Simulation summary

Formula & Space group & Method & Result \\
\hline
rutile GeO2 & P42/mnm & GGA-PBE & volume of the conventional unit cell (Z = 2) 59.49 Å³; volume per atom 9.914 Å³ \\
tetragonal Ga2CrV5 & No. 115 & r²SCAN & volume of the conventional unit cell (Z = 1) 111.1 Å³ \\
monoclinic TiHfSe4 & No. 12 & r²SCAN+rVV10 & volume of the conventional unit cell 284.5 Å³; number of formula units Z 2 \\
LiYF4 & I41/a & HSE & volume of the conventional unit cell 287.8 Å³; number of atoms in the cell 24 \\
monoclinic Ga16La16O47Se & No. 5 & HSE & volume of the conventional unit cell (Z = 2) 1922 Å³ \\
monoclinic HgZnCd2Be2S6 & No. 8 & r²SCAN+SOC & volume of the conventional unit cell 493.5 Å³; number of formula units Z 2 \\
trigonal TaB2Se4 & No. 156 & GGA-PBE & volume of the conventional unit cell (Z = 1) 147.6 Å³; volume per atom 21.09 Å³ \\
NbSn2 & Fddd & SG4 & volume of the conventional unit cell (48 atoms) 1047 Å³; volume per atom 21.82 Å³ \\
orthorhombic CuBa2O3 & No. 71 & r²SCAN+U & volume of the conventional unit cell 204.6 Å³; number of formula units Z 2; volume per atom 17.05 Å³ \\
orthorhombic AlWS4 & No. 65 & MACE-MPA-0 (machine-learned potential) & volume of the conventional unit cell (Z = 2) 230.5 Å³ \\
anatase TiO2 & No. 141 & Buckingham (force field) & volume of the conventional unit cell 136.0 Å³; number of formula units Z 4 \\
HgBe3S2Se2 & Pmm2 & DFT-LDA & volume of the conventional unit cell (8 atoms) 139.4 Å³ \\